VNi₄Al₅ in No. 123 / DFT-r2SCAN / rigidity modulus 87.2 GPa / Young's modulus (Y) 220 GPa / Poisson ratio 0.26 / volumetric mass density 5.67 g/cm3 / bulk modulus B 154 GPa / AU 1.2
Ag₂CdTiSSe₃ in No. 38 / DFT-PBEsol / cell volume per atom 24.9 A^3/atom
RuAuAl₂ in No. 65 / DFT-r2SCAN / maximum ρλ over the transport axes 18.8 ×10⁻¹⁶ Ω m²
Y₃ScAg₂ in No. 123, (101) face, 13.6 Å film / r2SCAN+SOC (remark: doubtful: it includes the strain energy of another functional's geometry) / γ_surf 1.19 J m⁻²
BiSbF in No. 2 / r2SCAN+rVV10 / volumetric mass density 7.77 g/cm3 / decomposition energy ΔEd (compound minus competing phases) 84 meV/atom / cohesive energy 3.19 eV/atom / DOS at EF 0.11 per eV per atom
PbFCl-type BaBrF / DFT-r2SCAN / heat of formation -3.44 eV/atom
Mg₃In₅ in No. 8 / DFT-r2SCAN / calculated E_gap 0.00 eV
Pb₅SnS₄Se₂ in No. 164 / HISS / calculated lowest direct bandgap 0.717 eV
K4SSe in R-3m / DFT-PBEsol (remark: without LO-TO splitting) / ω_max(Γ) 175 cm⁻¹
V₁₂MoAl₃ in No. 47 / DFT-r2SCAN / V 3d PDOS at EF (states/eV/V atom) 1.34 / Mo 4d PDOS at EF (states/eV/Mo atom) 0.30 / Al 3p PDOS at EF (states/eV/Al atom) 0.22
SrPd2Sn3 in C2/m / DFT-r2SCAN / cell volume per atom 23.5 A^3/atom
BaAgP3O9 in P212121 / DFT-r2SCAN / Bader volume averaged over Ag sites 19.8 Å3 / Bader volume averaged over Ba sites 24.4 Å3 / Bader volume averaged over P sites 2.9 Å3 / Bader volume averaged over O sites 16.2 Å3